- Hg2TiO4 [Fddd]: r²SCAN+U unit cell volume 881.4 Å³, number of atoms in the cell 56, volume per atom 15.74 Å³
- Cd4SeTe3 [I-42m]: r²SCAN unit cell volume 537.1 Å³, number of formula units Z 2, volume per atom 33.57 Å³
- Ga2SnO3 [P-1]: r²SCAN+rVV10 unit cell volume (Z = 12) 955.4 Å³
- TaVCrC [P-3m1]: PET-OMat-S (machine-learned potential) volume of the unit cell 101.4 Å³, number of atoms in the cell 8
- GdBi3O4Br4 [P4mm]: r²SCAN+rVV10 cell volume V (Z = 1) 248.4 Å³
- Mo [Im-3m]: r²SCAN unit cell volume (2 atoms) 31.28 Å³
- NaBiF6 [R-3]: r²SCAN unit cell volume (hexagonal axes, 24 atoms) 375.4 Å³
- ZnLaAg2 [R-3m]: LDA unit cell volume (hexagonal axes) 252.5 Å³, number of formula units Z 3
- Rh5PtAl6 [Cmmm]: MS0 unit cell volume 319.9 Å³, number of formula units Z 2, volume per atom 13.33 Å³
- SrHfSi3O9 [P-6c2]: r²SCAN unit-cell volume (28 atoms) 380.3 Å³, volume per atom 13.58 Å³
- Ba3WSe6 [Fm-3m]: PBE conventional cell volume (40 atoms) 1337 Å³
- Sr4AgO6 [C2/c]: r²SCAN unit-cell volume (44 atoms) 667.9 Å³
- scheelite-type HfGeO4: PBE cell volume (Z = 4) 253.1 Å³, volume per atom 10.55 Å³
- rock-salt GaN [Fm-3m]: r²SCANh cell volume (8 atoms) 74.24 Å³, volume per atom 9.280 Å³
- Cd2As3I [C2/c]: r²SCAN+D4 volume of the conventional unit cell 642.2 Å³, number of atoms in the cell 24
- Al8As3Sb5 [R3m]: r²SCAN unit cell volume (hexagonal axes, 48 atoms) 1295 Å³, volume per atom 26.98 Å³
- MnSnPAs [I212121]: PBEsol (remark: not the ground state) unit cell volume (16 atoms) 359.8 Å³
- As2Se3 [C2/m]: MACE-MPA-0+D3(BJ) (machine-learned potential) unit cell volume 485.4 Å³, number of formula units Z 4, volume per atom 24.27 Å³
- PtGa4 [Fmmm]: PET-OMat-S (machine-learned potential) (remark: doubtful: it relaxed to a cell whose proportions differ from the given one's by over 8%) unit cell volume 391.6 Å³, number of formula units Z 4, volume per atom 19.58 Å³
- AlGaP2S6Se2 [P1]: r²SCAN volume of the unit cell 285.0 Å³, number of formula units Z 1
- CdHg3O4 [Pm]: r²SCAN+D3(BJ) cell volume V 122.7 Å³, number of formula units Z 1, volume per atom 15.34 Å³
- Pt7Pd [Fm-3m]: EAM (force field) unit cell volume (Z = 4) 479.5 Å³
- cubic perovskite SrHfO3: LDA unit cell volume (Z = 1) 67.41 Å³
- Hg2Be3Se3Te2 [Cm]: HSE06 unit cell volume (20 atoms) 469.7 Å³